Calculated properties

[r2SCAN+rVV10 with HSE06 band edges] tetragonal ZnSnP2 (101) on a tetragonal ZnGeAs2 (101) substrate, lattice match 3 (remark: not checked against measurements): valence band discontinuity ΔEv (positive if higher in ZnSnP2) = -0.46 eV, conduction band discontinuity ΔEc (positive if higher in ZnSnP2) = 0.23 eV
[r2SCAN+rVV10 with HSE06 band edges] monoclinic ZnSiO3 (100) on a cubic ZnS (110) substrate: valence band discontinuity ΔEv (positive if higher in ZnSiO3) = -1.82 eV, conduction band discontinuity ΔEc (positive if higher in ZnSiO3) = 0.33 eV